Within r²SCAN, Pb4SSe3 (P4/mmm) is found to have a cell volume (8 atoms) of 230.7 Å³.
MgPo (F-43m) was studied in r²SCAN+rVV10, where its cell volume (8 atoms) equals 290.9 Å³.
Cu2GeSe3 (Cc) was studied in GGA-PBEsol, where its unit-cell volume (Z = 4) equals 510.7 Å³ and its volume per atom equals 21.28 Å³.
Within GGA-PBEsol, Fe2BC3 (#42) is found to have a unit cell volume of 360.5 Å³ and a number of atoms in the cell of 48.
Sr2In6Si (P-3m1) was studied in MACE-MPA-0 (machine-learned potential), where its unit cell volume equals 249.1 Å³ and its number of atoms in the cell equals 9.
Within GGA-PBE, SnZn6SeTe6 (#8) is found to have a cell volume (28 atoms) of 803.5 Å³.
InGaSSe (#6) was studied in PET-MAD-S 1.6+D3(BJ) (machine-learned potential), where its volume of the unit cell equals 202.2 Å³ and its number of formula units Z equals 2.
Within r²SCAN, TaAl6 (C2/m) is found to have a unit cell volume (14 atoms) of 228.0 Å³.
Within MACE-MPA-0 (machine-learned potential), CaFeIrGe2 (I-4m2) is found to have a volume of the unit cell (Z = 2) of 175.4 Å³.
Within r²SCAN+rVV10, TiCoNi4Al4 (#8) is found to have a unit cell volume of 238.0 Å³ and a number of atoms in the cell of 20.
Within LDA, Pb2Sb2O5 (#164) is found to have a unit cell volume (9 atoms) of 142.1 Å³.
Zr3Pd4Bi4 (#121) was studied in LDA, where its volume of the conventional unit cell equals 516.4 Å³ and its number of formula units Z equals 2.